## La₂CuAu₃Ga₄ [P-4m2]
r²SCAN results
La 5d electron count per atom (filled states): 2.1
occupied La 5d band centre relative to EF: -2.42 eV
La 4f electron count per atom (filled states): 0.2
occupied La 4f band centre relative to EF: -1.88 eV
Cu 3d electron count per atom (filled states): 9.7
occupied Cu 3d band centre relative to EF: -2.93 eV

## LuₓBi₁₋ₓVO₄ (x = 0.375) [I4₁/amd], disordered solid solution
r²SCAN results
mixing enthalpy: 6.8 meV/atom
alloy interaction parameter: 0.174 eV per shared site
ρ: 6.28 g cm⁻³
unit-cell volume increase over the Vegard value: 0.0 %

## Ta₃Pd₂ [I4/mmm], (001) plane strained biaxially by -2%
r²SCAN results
a-axis length: 3.219 angstrom
c-axis lattice parameter: 15.92 angstrom
ρ: 15.21 g cm⁻³
average distance from each atom to its closest neighbor: 2.722 angstrom
distance from tantalum to the closest atom in its first coordination shell: 2.690 angstrom
largest Ta–ligand distance in the first coordination shell: 3.432 angstrom

## Lu₂O₃(100)/La₂Sn₂O₇(100) heterostructure
r2SCAN+rVV10 with HSE06 band edges results
valence-band offset (Lu₂O₃ minus La₂Sn₂O₇): -0.10 eV
conduction-band offset (Lu₂O₃ minus La₂Sn₂O₇): 1.18 eV

## RuRh [P-6m2]
r²SCAN results
free-carrier plasma energy without interband screening: 7.71 eV
unscreened plasma energy (minimum over polarisation directions): 7.17 eV
lowest volume plasmon energy Ep: 10.08 eV
Q_LSP (−ε′/ε″) at 633 nm: 0.37
fraction of incident sunlight absorbed by an opaque specimen: 23 %
fraction of daylight transmitted by a 10-nm-thick film: 7 %

## VS₂ contact to ML BiOBr
r2SCAN+rVV10 with HSE06 band edges results
remark: this method failed a lab check: a barrier's change between two contacts, against spectra
Schottky barrier to the valence band: 2.282 eV

## Ta2Pd3Se8 [Pbam], Se vacancy, site 4h at 0.07 0.38 0.5
HSE results
remark: further charges may be stable
(+/0) donor level above the valence band: 0.34 eV
(+/0) donor level below the conduction band: 0.89 eV

## Na2SiO3 [Cmc21], at 300 K
r²SCAN results
heat-carrier mean free path (median): 20 nm
v_median of heat-carrying phonons: 3.5 km/s
median phonon lifetime (heat-carrying modes): 5.1 ps

## Cs2AgInCl6 double perovskite [Fm-3m]
HSEsol results
computed band gap: 2.33 eV

## Rb₂TcCl₆ (rubidium hexachlorotechnetate(IV)) [Fm-3m]
r2SCAN+rVV10 results
K0: 19 GPa

## rock-salt holmium monoselenide
r2SCAN+rVV10 results
ρ: 8.80 g cm⁻³
N(EF): 0.461 per eV per atom

## RbSmS₂(10-11)/Sb₂Se₃(101) junction
r2SCAN+rVV10 results
W_sep: 0.478 J m-2
smallest cross-interface atomic separation: 2.44 angstrom
interface dipole (ID): -1.65 eV

## ZnSb₂ [P4₃2₁2]
r2SCAN+rVV10 results
K0: 47 GPa

## Pm-3n Mo3Ga(100) on R-3c Fe2O3(10-11)
r2SCAN+rVV10 results
remark: this method failed a lab check: work of separation
W_sep: 2.86 J m-2

## CsK₂MnSe₄ [I-42m], parallel spins
HSE results
maximum local spin moment: 2.839 μ_B

## Cu₃Mn₄O₁₂ [Immm]
r2SCAN+U results
free-carrier plasma frequency: 0.75 eV
rms band velocity at the Fermi level: 1.54 ×10⁵ m/s
resistivity–mean free path product (ρλ): 148 ×10⁻¹⁶ Ω m²
lowest Drude plasma frequency: 0.64 eV
largest principal value of ωp: 0.88 eV
ρ × λ (best axis): 128 ×10⁻¹⁶ Ω m²

## HfCuSiP [P4/nmm]
r²SCAN results
volume: 14.9 Å3/atom

## K2GaNpCl6 [R3]
HSE results
computed band gap: 3.65 eV

## TaAl [Cmcm]
HSE results
lowest q = 0 optical phonon frequency ν_opt (minus sign if imaginary): 59.25 1/cm

## ScTaV2O6 [R3]
r2SCAN+U results
volume: 11.3 Å3/atom

## AsSe₂ [C2/m], nanosheet, 3 ML
rVV10 results
cleavage energy Ecl: 0.47 J m-2

## amorphous Si35Al28B20Mg17 oxide
r2SCAN+rVV10 results
remark: a learned potential made the glass
mass density: 2.53 g cm⁻³

## Ag3Mg4F12 [Im-3]
r²SCAN results
shear modulus G: 39.4 GPa
Young modulus: 103 GPa
Poisson's ratio (μ): 0.31
ρ: 4.61 g cm⁻³
hydrostatic bulk modulus: 92.0 GPa
universal anisotropy: 0.00

## Ca₄AsNTe [Cmcm]
r2SCAN+rVV10 results
m*h,a: 0.41 m_e
hole effective mass along c: 0.41 m_e
hole effective mass along the b axis: 0.83 m_e

## Na₂Li₂SrP₂ [R-3m]
r²SCAN results
computed direct band gap: 1.733 eV

## Zr₃O₃N₂ [Cmcm], Zr vacancy (V_{Zr}), on the 4c site with fractional coordinates (0, 0.19, 0.25)
r2SCAN with HSE06 band edges results
no. of unpaired electrons for defect charge +2: 0.00
no. of unpaired electrons for defect charge +1: 1
no. of unpaired electrons for defect charge 0: 0.00
no. of unpaired electrons for defect charge -4: 0.00

## TaMoGe₂Si₂ [C2/m]
r2SCAN+SOC results
enthalpy of formation: -0.23 eV per atom

## Sc₆ReO₁₂ [R-3], temperature: 300
HSE results
four-phonon scattering fraction for heat-carrying phonons at 300 K (BTE, HSE06): 5.8 %
thermal-conductivity-weighted median phonon mean free path at 300 K from HSE06 BTE calculations: 30.7 nm

## FePdF₆ [R-3]
r2SCAN+U results
site-resolved magnetic moment (Fe): 3.99 μ_B
site-resolved magnetic moment (Pd): -0.57 μ_B

## LaGaF₆ [Fm-3m]
r²SCAN results
pressure coefficient of the band gap dE_g/dP: 113 meV/GPa
computed slope of Eg versus the natural logarithm of volume: -9.57 eV
computed volume deformation potential of the minimum direct band gap: -9.57 eV
hydrostatic bulk modulus: 84.7 GPa

## murdochite-type Ni₆MnO₈
r2SCAN+U results
highest lattice vibrational frequency: 641 1/cm
highest zone-centre LO frequency: 634 1/cm
mean vibrational frequency: 353 1/cm
Debye temperature θD from the average phonon frequency: 677 K
maximum phonon gap width Δω_max: 0 1/cm
vibrational energy at 0 K: 65.6 meV/atom

## Ba₄Zr₃TiO₁₂ [P4/mmm]
r²SCAN results
in-plane (ab) hole effective mass: 2.8 m_e
hole effective mass along c: 5.4 m_e